[HISS] AlGaNAs [Pmc21]: cell volume V = 125.4 Å³, number of atoms in the cell = 8
[DFT-HSE06] In2AlGaN3As [Cm]: conventional cell volume (16 atoms) = 251.4 Å³
[DFT-r2SCAN] TmZn2 [Imma]: unit cell volume = 226.1 Å³, number of atoms in the cell = 12
[PET-MAD-S 1.6 (machine-learned potential)] Rb2SBr3I3 [R3m]: cell volume V (hexagonal axes, 27 atoms) = 978.4 Å³, volume per atom = 36.24 Å³
[r²SCAN+rVV10] TiNbS3Se [Cm]: conventional cell volume = 240.5 Å³, number of atoms in the cell = 12
[r²SCAN0] HfAu3 [Pmmn]: unit cell volume (Z = 2) = 142.2 Å³
[PBE+U] MnZnZrO4 [P4322]: cell volume V = 354.5 Å³, number of formula units Z = 4
[DFT-PBEsol] Na2PtS2 [Immm]: volume of the conventional unit cell = 197.4 Å³, number of formula units Z = 2, volume per atom = 19.74 Å³